DFT results

* Li2NiO3 in No. 12, hole transport: r²SCAN+U + SOC thermopower at 300 K for a doping level of 1e+18 cm⁻³ 671 uV/K, thermopower at 300 K for a doping level of 1e+19 cm⁻³ 473 uV/K, thermopower at 300 K for a doping level of 1e+20 cm⁻³ 278 uV/K, thermopower at 300 K for a doping level of 1e+21 cm⁻³ 109 uV/K
* CrCu3S2Te2 in No. 35: HSE06 computed bandgap energy 0.00 eV